Computed values

BaCdPbP₂ (R3̄m), temperature: 300 by r2SCAN+rVV10 => c-axis lattice thermal conductivity at 300 K from the Boltzmann transport equation with r2SCAN 1.29 W/(m·K)
HgTaO₃ (P4₁2₁2), temperature: 300 by r2SCAN => c-axis lattice thermal conductivity at 300 K from the Boltzmann transport equation with r2SCAN 2.15 W/(m·K)
InGa₂N₃ (Cmc2₁), temperature: 300 by r2SCAN => c-axis lattice thermal conductivity at 300 K from the Boltzmann transport equation with r2SCAN 69.87 W/(m·K)
Mg₂Sn(CN₂)N₂ (P3̄m1), temperature: 300 by r2SCAN => c-axis lattice thermal conductivity at 300 K from the Boltzmann transport equation with r2SCAN 8.24 W/(m·K)